We ran LDA on fluorite-type tin dioxide (remark: doubtful: it includes the strain energy of another functional's geometry) and found that its energy relative to the Fd-3m structure is -38.17 meV/atom.